DFT results

r²SCAN predicts that Al5Hg [P-6m2] has a unit cell volume (6 atoms) of 105.7 Å³ and a volume per atom of 17.62 Å³. r2SCAN+rVV10 predicts that Sc4AsSe3 [Cmmm] has a unit cell volume (16 atoms) of 323.9 Å³. r²SCAN predicts that Cu4Sr3As4 [Immm] has a unit cell volume of 434.9 Å³ and a number of atoms in the cell of 22. HSE06 gives europium dicarbide [C2/c] a unit cell volume of 221.6 Å³ and a number of atoms in the cell of 12. r²SCAN gives LaFeB [P4/nmm] a unit cell volume of 111.3 Å³ and a number of formula units Z of 2. r2SCAN+rVV10 gives calcium stannate [R3c] a unit cell volume (hexagonal axes, 30 atoms) of 375.9 Å³. PBEsol predicts that PdPtGeSi [Pm] has a unit cell volume (8 atoms) of 123.1 Å³. r²SCAN predicts that Sc4C2OCl2 [P63mc] has a unit cell volume (18 atoms) of 292.7 Å³. r²SCAN predicts that ZnNiBa2 [R3m] has a unit cell volume (hexagonal axes, 12 atoms) of 429.8 Å³. BEEF-vdW gives Hf2AlY3N4 [Cm] a unit cell volume (20 atoms) of 312.6 Å³. r²SCAN predicts that AgLa4S7 [C2/m] has a unit cell volume (24 atoms) of 605.9 Å³. r2SCAN+rVV10 predicts that ZrCu2Te3 [P21/m] has a unit cell volume (12 atoms) of 310.9 Å³. PET-OMat-S (machine-learned potential) predicts that BiSc5Sb3Te [Cmcm] has a unit cell volume of 1038 Å³, a number of formula units Z of 4 and a volume per atom of 25.95 Å³. SevenNet-0 (machine-learned potential) gives Pb4MgSe3Te2 [Cm] a unit cell volume (Z = 2) of 608.0 Å³. SCAN+rVV10 predicts that AuOs2Sc3 [P4/mmm] has a unit cell volume of 101.6 Å³, a number of atoms in the cell of 6 and a volume per atom of 16.93 Å³. r2SCAN+D3(BJ)+SOC gives NpNa5O6 [C2/m] a unit cell volume (Z = 2) of 299.8 Å³. PET-OMat-S (machine-learned potential) gives HfTi2CN2 [Immm] a unit cell volume (12 atoms) of 127.3 Å³ and a volume per atom of 10.61 Å³. r2SCAN+rVV10 gives eta-Ti3N2 [R-3m] a unit cell volume (hexagonal axes) of 166.2 Å³ and a number of atoms in the cell of 15. PBEsol predicts that Ta2CO [P4/mmm] has a unit cell volume of 43.46 Å³ and a number of atoms in the cell of 4. r²SCAN gives MnCo2Fe [C2/m] a unit cell volume (8 atoms) of 94.80 Å³. HSEsol predicts that CrMoP4 [Cm] has a unit cell volume (12 atoms) of 156.1 Å³. r²SCAN predicts that vysotskite (palladium sulfide) [P42/m] has a unit cell volume of 278.1 Å³ and a number of atoms in the cell of 16. r2SCAN+U gives ReFeO5 [C2/c] a unit cell volume (Z = 4) of 429.2 Å³. PBEsol predicts that NiMnYP2 [I-4m2] has a unit cell volume of 136.8 Å³ and a number of formula units Z of 2.